* lithium vanadium oxide (LiV3O6) (P1): PBEsol+U+V (each end's U and V by linear response) average voltage for full Li extraction (PBEsol+U+V) 4.27 V